r2SCAN run on La2CrIr3P4 (P-4m2) finished: DOS within ~0.2 eV of EF = 0.344 states/eV per atom, spin polarisation near the Fermi level = 6.93 %, largest on-site spin moment = 3.158 μ_B
AM05 run on NiAs-type vanadium(II) sulfide, at a pressure of 2.5 GPa finished: DOS within ~0.2 eV of EF = 0.692 states/eV per atom, average Fermi velocity = 3.888 10⁵ m/s
BLYP run on TiMoRu3Co3 (P-4m2) finished: DOS within ~0.2 eV of EF = 1.180 states/eV per atom
r2SCAN run on hexagonal NbAuIn (P63/mmc, No. 194) finished: DOS within ~0.2 eV of EF = 0.858 states/eV per atom, Hill shear modulus = 44.33 GPa, VRH Young's modulus = 121.1 GPa, C11 = 216.1 GPa, C12 = 164.3 GPa, C13 = 93.59 GPa
WC run on HfSb2 (P4/nmm), +6.75% shear strain between [110] and [001] finished: DOS within ~0.2 eV of EF = 0.332 states/eV per atom
AM05 run on L11 PtCu (R-3m), -1.5% uniaxial strain along [11-20], other dimensions held finished: DOS within ~0.2 eV of EF = 0.429 states/eV per atom, average Fermi velocity = 7.358 10⁵ m/s
WC run on orthorhombic Y2AgSi (Amm2, No. 38) finished: DOS within ~0.2 eV of EF = 0.782 states/eV per atom, average Fermi velocity = 2.514 10⁵ m/s
LDA run on tetragonal CuGeP2 (I-42d, No. 122), under biaxial strain of -1% in the (001) plane finished: DOS within ~0.2 eV of EF = 0.465 states/eV per atom, E_strained − E_unstrained = 1.175 meV/atom, avg. in-plane stress (+ = tension) = -1.016 GPa